Calculated properties

Compound, Space group, System, Functional, Remark, Result
Rh4Pt3Ir, R-3m, -, r²SCAN, -, mean density of states in a window of roughly ±0.2 eV centred on EF 1.465 states/eV per atom
SiC2N4, Pn-3m, +3% biaxial strain in the (001) plane, PBEsol+D3(BJ), -, theoretical VBM–CBM gap 4.15 eV
Cs2H2Po, C2/c, -, HSE06, -, theoretical VBM–CBM gap 3.20 eV
Ti2ZrS3Se3, P3m1, on the lattice of ZrSn2S3Se3, r²SCAN+D3(BJ), -, mean nearest-neighbour distance 2.569 angstrom; average Ti-site bond length (6 nearest neighbors) 2.576 angstrom
NiGa/AlGaAs2(110) metal-semiconductor junction, -, -, r²SCAN, -, interfacial energy σ 1.02 J m⁻²
platinum triiodide, C2/c, "selenium at the iodine position, site 8f at 0.14 0.1 0.12, in equilibrium with the phases into which the crystal would decompose", r²SCAN+rVV10 with HSE06 band edges, -, formation energy at the VBM for charge state +1 1.43 eV; formation energy at the VBM for charge state 0 0.78 eV; formation energy at the VBM for charge state -1 1.50 eV
Ga2Cu2Te3Se, C2, mobile electrons, r²SCAN with spin–orbit coupling, "The undoped crystal's own electrons and holes change the coefficient by 10 μV/K or more up to 10¹⁸ per cm³ at 900 K, and the second set's often at heavier doping and lower temperature too. Those values hang on the gap, and on giving electrons and holes the same relaxation time. r2SCAN usually makes a gap too narrow. HSE06 gives these bands a gap of 1.19 eV", "S (900 K, doping 1e+18 cm⁻³) -361 μV/K; S (900 K, doping 1e+19 cm⁻³) -313 μV/K; S (900 K, doping 1e+20 cm⁻³) -181 μV/K"
IrScFeO6, P-31c, at 300 K, r²SCAN+U, -, lattice thermal conductivity along the a axis 5.6 W/m-K; lattice thermal conductivity along [010] 5.6 W/m-K; κph ∥ c 5.0 W/m-K